Compound & Space group & Method & Result \\
\hline
ZrSiO$_4$ & P2$_1$/c, No. 14 & r2SCAN meta-GGA & cell volume (12 atoms) 120.5 Å³ \\
HfCoSi & Pnma, No. 62 & r2SCAN meta-GGA & cell volume 172.0 Å³; number of atoms in the cell 12 \\
WRu$_2$Zn & Fm$\bar{3}$m, No. 225 & DFT (PBEsol) & cell volume (16 atoms) 221.8 Å³; volume per atom 13.86 Å³ \\
SrHoNiH$_5$ & P2$_1$/c, No. 14 & r2SCAN meta-GGA & cell volume (Z = 4) 389.1 Å³ \\